{"compound": "hexagonal WC", "method": "r2SCAN+D3", "cell volume (2 atoms) [Å³]": 20.66}